When SrMnBi2 (I4/mmm) is calculated with r2SCAN+rVV10, the net magnetic moment is 0.00 μB/atom. When AlGa2Y6 (#189) is calculated with DFT (r2SCAN), the net magnetic moment is 0.38 μB/atom. We ran DFT (r2SCAN) on Ga4Co5Cr (#123) and found that its net magnetic moment is 0.44 μB/atom. We ran DFT (r2SCAN) on Ti3B3N (#63) and found that its net magnetic moment is 0.00 μB/atom. We ran hybrid DFT (HSE06) on HfMn2GeN4 (#8) (remark: not the ground state) and found that its net magnetic moment is 1.25 μB/atom. We ran DFT (r2SCAN) on Ni4SrK2Ge4 (#139) and found that its net magnetic moment is 0.00 μB/atom. When BiSb2S5 (#5) is calculated with r2SCAN+rVV10, the net magnetic moment is 0.00 μB/atom. We ran r2SCAN+rVV10 on thiospinel Cr2MgS4 and found that its net magnetic moment is 0.86 μB/atom. When SnHgCu2Se3S (#8) is calculated with hybrid DFT (HSE06), the net magnetic moment is 0.00 μB/atom.